First-principles data

Formula	Space group	Case	Method	Remark	Result
TaCa6O8	Fm-3m, no. 225	-	HSE06	-	calculated band gap in one spin channel 5.77 eV
ZrScCuS4	Imma, no. 74	-	r2SCAN	-	calculated smallest direct gap 0.08 eV
amorphous La0.1818Si0.1818O0.6364	-	C substitutional on Si (C_Si), mean across sites	HSE06	this method failed its lab check; a learned potential made the glass; the carrier often lies away from the defect	trap level E_t − E_v (+1/0) 0.95 eV; trap depth E_c − E_t (+1/0) 4.88 eV
InNi2Hf2Sb	I-42d, no. 122	-	r2SCAN	-	elastic constant C11 259 GPa; elastic constant C12 74.5 GPa; elastic constant C13 75.2 GPa; elastic constant C33 255 GPa; elastic constant C44 77.3 GPa; elastic constant C66 77.5 GPa
AlFe5Si4	P4/mmm, no. 123	-	r2SCAN	-	plasma energy ħω_p 4.02 eV; Fermi-surface rms average of v_F 5.83 ×10⁵ m/s; ρ_0λ product 19.1 ×10⁻¹⁶ Ω m²; ħω_p,min 3.20 eV; ω_p,max 4.38 eV; ρ_0λ along the best axis 16.3 ×10⁻¹⁶ Ω m²
Zn4TaNbO9	P3c1	-	PBEsol	-	electron effective mass m* 0.57 m_0
Mo2RuRh3Si2	I4mm	-2.4% uniaxial strain along [110], other dimensions held	vdW-DF2	-	density of states N(E) averaged over approximately E_F ± 0.2 eV 0.461 states/eV per atom
Y4BaSi5O17	P21/m, no. 11	Mg substitutional on Y (Mg_Y), 4f position, fractional coordinates 0.35, 0.66, 0.02	r²SCAN with HSE06 band edges	-	emission bandwidth at 300 K for electron capture by a center of charge 0 0.78 eV